Computed values

Compound; Symmetry; System; Theory; Remark; Result
CrGeMoO6; P42nm; -; r2SCAN+U and HSE06; -; "elastic constant C11 334 GPa; elastic constant C12 212 GPa; elastic constant C13 175 GPa; elastic constant C33 469 GPa; elastic constant C44 140 GPa; elastic constant C66 239 GPa"
Ba2Cl8Np; C2/m; -; HSE06; -; calculated minimum direct band gap 2.79 eV
CaGe2Ir2; I4/mmm; negative charge carriers (e⁻); r2SCAN with spin–orbit coupling; The undoped crystal's own electrons and holes change the coefficient by 10 μV/K or more up to 10²¹ per cm³ at 300 K, up to 10²¹ at 600 K and up to 10²¹ at 900 K, and the second set's often at heavier doping and lower temperature too. Those values hang on the overlap, and on giving electrons and holes the same relaxation time; "Seebeck coefficient at 900 K and a carrier concentration of 1e+18 cm⁻³ -2 μV/K; Seebeck coefficient at 900 K and a carrier concentration of 1e+19 cm⁻³ -2 μV/K; Seebeck coefficient at 900 K and a carrier concentration of 1e+20 cm⁻³ -2 μV/K; Seebeck coefficient at 900 K and a carrier concentration of 1e+21 cm⁻³ -2 μV/K"
B4HfZr; Pmmm; -; r2SCAN; -; "intraband plasma frequency 4.67 eV; Fermi velocity vF (rms) 9.81 ×10⁵ m/s; ρλ 22.5 ×10⁻¹⁶ Ω m²; lowest Drude plasma frequency 4.53 eV; ħω_p (max) 4.75 eV; resistivity × MFP along the best axis 21.6 ×10⁻¹⁶ Ω m²"
AlPd3; Pm-3m; -; r2SCAN; -; magnetization M 0.00 μB per atom
a-Nb2O5–ZrO2 (43.9 mol% Nb2O5, 56.1 mol% ZrO2); -; -; r2SCAN with HSE06's shift; a learned potential made the glass; "calculated optical band gap (Tauc) 4.24 eV; optical constant n at 633 nm 2.209"
GaAlSb2; P-4m2; -; r2SCAN and r2SCAN+rVV10; signs depend on the cell's orientation; "Pockels coefficient r51 3.39 pm/V; Pockels coefficient r13 3.37 pm/V"
Fe4SeTe3; C2; -; r2SCAN+rVV10; -; E_f -0.17 eV atom⁻¹
AlTi2W; P4_2/mmc; -; PET-OMAD-S (machine-learned potential); -; mean atomic volume 15.6 Å³/atom
xenon (Xe); P6_3/mmc; -; r2SCAN+D3(BJ); without LO-TO splitting; highest-frequency Γ mode without LO–TO splitting 41 1/cm
stibioclaudetite (SbAsO3); P21/c; Sb on As's site, in the growth that favours it most; r2SCAN+rVV10 with HSE06 band edges; -; defect formation enthalpy with the Fermi energy at midgap 0.21 eV
WCr3Ir4; I4/mmm; -; r2SCAN; -; magnetization M 0.00 μB per atom
Cd2SSe; P3m1; -; r2SCAN and r2SCAN+rVV10; -; "largest linear electro-optic coefficient 3.53 pm/V; largest product of the cubed refractive index and the Pockels coefficient 50.9 pm/V; highest n³r normalized by the relative permittivity in the field direction 5.32 pm/V"
AlAsIn3N3; P3m1; -; r2SCAN+rVV10; -; DOS within ~0.4 eV of EF 0.064 states/eV per atom
NbO4Sr2; I4/mmm; -; r2SCAN; -; "volume scaling exponent of the magnetic moment 0.34; bulk modulus −V(∂P/∂V) 140 GPa"
Al2In2PSb3; P3m1; at the lattice parameters of In2Ga2PSb3; HSE06; -; calculated direct band gap 0.260 eV